Simulation summary

When MgInCl<sub>3</sub> (space group Pm-3m) is calculated with r2SCAN+rVV10, the net magnetic moment is 0.00 μB per formula unit.

When Y<sub>2</sub>CoIr<sub>2</sub>Pd (space group C2/m) is calculated with LDA (remark: not the ground state), the net magnetic moment is 1.45 μB per formula unit.

We ran r²SCAN on K<sub>2</sub>Ni<sub>2</sub>NpS<sub>4</sub> (space group C2/m) and found that its net magnetic moment is 0.00 μB per formula unit.

We ran HSE06 on Sr<sub>3</sub>Ca<sub>2</sub>Hf<sub>4</sub>O<sub>13</sub> (space group Cmc2<sub>1</sub>) and found that its net magnetic moment is 0.00 μB per formula unit.

When RbCuAlF<sub>6</sub> (space group P312) is calculated with MS-B86bl (remark: another spin order may be lower), the net magnetic moment is 1.00 μB per formula unit.

When La<sub>3</sub>RuN (space group Pnma) is calculated with r²SCAN, the net magnetic moment is 0.00 μB per formula unit.

We ran PBE+U on KLiMnO<sub>3</sub> (space group Cmcm) and found that its net magnetic moment is 0.00 μB per formula unit.

We ran HSE06+D3 on Tl<sub>3</sub>SbTeS<sub>2</sub> (space group P2<sub>1</sub>2<sub>1</sub>2<sub>1</sub>) and found that its net magnetic moment is 0.00 μB per formula unit.

We ran PBE on Lu7Ni3 (space group P63mc) and found that its net magnetic moment is 0.85 μB per formula unit.

We ran HSE06 on CsMgSF (space group Cmcm) and found that its net magnetic moment is 0.00 μB per formula unit.

When K<sub>2</sub>(BH<sub>4</sub>)Cl (space group P-4m2) is calculated with r2SCAN+rVV10, the net magnetic moment is 0.00 μB per formula unit.

We ran HSE06 on KMgH<sub>3</sub> (space group R-3) and found that its net magnetic moment is 0.00 μB per formula unit.

When Sc<sub>2</sub>CrNbN<sub>4</sub> (space group P6<sub>3</sub>/mmc) is calculated with r²SCAN, the net magnetic moment is 0.00 μB per formula unit.

We ran r²SCAN on Nd<sub>2</sub>Zn<sub>6</sub>PbGe<sub>2</sub> (space group Amm2) (remark: 4f moments left out) and found that its net magnetic moment is 0.00 μB per formula unit.

We ran HSEsol on delafossite CuAlO<sub>2</sub> (space group R-3m) and found that its net magnetic moment is 0.00 μB per formula unit.

When Co<sub>2</sub>Te<sub>2</sub>ClBr (space group Pmm2) is calculated with LDA, the net magnetic moment is 0.00 μB per formula unit.

When MgVO<sub>3</sub> (space group Cmcm) is calculated with HSE06 (remark: other calculations of this phase find no net moment), the net magnetic moment is 1.0 μB per formula unit.

We ran PBE on Mn<sub>2</sub>PdSn (space group F-43m) and found that its net magnetic moment is 0.4 μB per formula unit.

When Zr<sub>3</sub>CrAl<sub>2</sub>C<sub>2</sub> (space group P3m1) is calculated with BEEF-vdW (remark: another spin order may be lower), the net magnetic moment is 1.41 μB per formula unit.

We ran r²SCAN on W3NiB3 (space group Cmcm) and found that its net magnetic moment is 0.00 μB per formula unit.

When LaCo<sub>2</sub>NiCu<sub>2</sub> (space group Cccm) is calculated with r²SCAN (remark: another spin order may be lower), the net magnetic moment is 3.28 μB per formula unit.

When LaGdV<sub>2</sub>O<sub>6</sub> (space group P4/mmm) is calculated with PBEsol+U (remark: not the ground state; doubtful), the net magnetic moment is 9.34 μB per formula unit.

When Ba2PdH4 (space group Pnma) is calculated with r²SCAN, the net magnetic moment is 0.00 μB per formula unit.

When LiYbF4 (space group I41/a) is calculated with r²SCAN, the net magnetic moment is 1.00 μB per formula unit.